Computed values

Within GW (G₀W₀@PBE), cubic BAs (space group F-43m) (+2.4% biaxial strain in the (110) plane) is found to have a theoretical E_g^dir of 3.611 eV. Measurements on unstrained BAs (F-43m) find a smallest direct gap of 4.12 eV (298 K, ellipsometry).